Calculated properties

alpha-nickel molybdate (C2/m) by r²SCAN => computed Eg 2.3 eV [experimental value: band gap 2.2 eV]
ZnSiS (P3m1), in the HgSiS lattice by rev-vdW-DF2 => computed Eg 0.5 eV
Rb2UOCl5 (I4mm) by HSE => computed Eg 3.7 eV
Na2CuH3 (Cmce) by HSE => computed Eg 3.6 eV